{"compound": "Sc(NH3)Br3", "space_group": "P-1", "system": "(101) surface, ending in H over H and Br, from the bulk band edges", "method": "r²SCAN+rVV10", "VBM depth below vacuum [eV]": 6.9}
{"compound": "BiNaO6Sr3", "space_group": "R-3c", "system": "300 K", "method": "r²SCAN", "third-order force as a percentage of the second-order force for classical thermal displacements": 17, "100 × τ_4ph⁻¹/τ_total⁻¹ for heat-carrying modes": 8, "off-diagonal contribution to lattice thermal conductivity in percent": 11}
{"compound": "O9Rb2Si4", "space_group": "P-1", "lab value": "O9Rb2Si4 (phase not stated): formation enthalpy = -1030 kcal/mol (298 K)", "method": "r²SCAN", "enthalpy of formation [eV/atom]": -2.9}
{"compound": "Al3Gd2Ru", "space_group": "P6_3/mmc", "method": "r²SCAN", "number of electrons in occupied 5d states per Gd atom": 2.2, "gadolinium 5d band centre (filled states only, Fermi level at zero) [eV]": -2.04, "number of electrons in occupied 4f states per Gd atom": 7.0, "gadolinium 4f band centre (filled states only, Fermi level at zero) [eV]": -5.03, "number of electrons in occupied 4d states per Ru atom": 7.4, "ruthenium 4d band centre (filled states only, Fermi level at zero) [eV]": -1.95}
{"compound": "D03 CoFe3", "lab value": "CoFe3 (phase not stated): saturation moment per atom = 2.5 μB (approximate peak value of Fe-Co alloys near this composition)", "method": "r²SCAN", "total magnetic moment per atom [μB per atom]": 2.4}
{"compound": "Au2Ge2La", "space_group": "P4/nmm", "method": "r²SCAN", "Au–Ge nearest-neighbor distance [angstrom]": 2.51, "La–Ge nearest-neighbor distance [angstrom]": 3.42}
{"compound": "HfSnTaTe6", "space_group": "P3m1", "method": "HSE06+D3(BJ)", "calculated electronic band gap [eV]": 0.0}
{"compound": "Ba3Al2P4", "space_group": "Pnma", "method": "diffusion Monte Carlo on cohesion (with LDA's fixed nodes)", "DMC atomization energy per atom [eV/atom]": 4.09}
{"compound": "Pt2Se5TaTe", "space_group": "Cm", "system": "S on the Te site, substitution level 1/6", "method": "SG4", "remark": "doubtful: the cells may differ in a second way, such as a distortion that only some of them made, so their differences needn't come from the stated change", "mean density of states in a window of roughly ±0.4 eV centred on EF [states/eV per atom]": 0.260}
{"compound": "Ni2O7Y2", "space_group": "Fd-3m", "method": "r²SCAN", "modulus of rigidity [GPa]": 116, "E [GPa]": 294}
{"compound": "Mg2O8Pt3", "space_group": "C2/m", "system": "n-type conduction", "method": "HSE06 with spin–orbit coupling", "S (600 K, doping 1e+18 cm⁻³) [μV K⁻¹]": -747, "S (600 K, doping 1e+19 cm⁻³) [μV K⁻¹]": -548, "S (600 K, doping 1e+20 cm⁻³) [μV K⁻¹]": -351, "S (600 K, doping 1e+21 cm⁻³) [μV K⁻¹]": -157}
{"compound": "AlAuSn", "space_group": "P4/nmm", "method": "r²SCAN", "450 nm reflectance [%]": 70, "550 nm reflectance [%]": 67, "633 nm reflectance [%]": 64, "650 nm reflectance [%]": 64}